Computed values

Task: estimate the RPBE result for Al₂AsIn₂P₂Sb in Pmm2, No. 25 (1 + 1 superlattice).
Answer: effective mass of electrons 0.12 m_0

Q: What does r2SCAN+rVV10 give for Au₂Br₇Rb in C2, No. 5?
A: The ρ_calc is 5.27 g/cc and the cohesive energy is 2.43 eV per atom.

Task: estimate the PBE+D3(BJ) result for rock-salt BaTe (+0.75% uniaxial strain along [110]) (remark: doubtful).
Answer: effective mass of electrons 0.37 m_0

Task: estimate the PET-OMAD-S (machine-learned potential) result for B8PN7 in P3m1.
Answer: volume 6.6 Å3/atom